| Formula | Space group | Theory | Remark | ΔH_mix relative to VNi₅ (C2/m) and VCo₅ (C2/m) [meV/atom] |
|---|---|---|---|---|
| VCo3Ni2 | C2/m | DFT (PBEsol) | doubtful: the cell and its end members may not have kept one structure | 20.53 |